First-principles data

Within r2SCAN, a (001) slab of Hf5Co (Cmcm) (no spin) is found to have a γ_surf of 1.99 J/m2.
CaRuPdSi2 (I-4m2) was studied in r2SCAN, where its E_form equals -0.81 eV/atom.
Within r²SCAN+rVV10, P63mc CdSe(0001)A with a R-3m Sb2Te3(0001) overlayer is found to have an ideal work of separation of 0.355 J/m2, a minimum atom–atom distance between film and substrate of 3.19 Å and an interfacial dipole energy of -0.473 eV.
Within r²SCAN+DMFT at 600 K with U = 5.5 eV and a fixed double counting, Cr3Mn2 (I4/mmm) (u: 5.5, double counting: fixed, bands: r2scan, kelvin: 600) is found to have a share of the density of states projected onto magnetic ions at the poorer gap edge in dynamical mean-field theory (0 if there is no gap or a wide band sets it) of 0.00 %.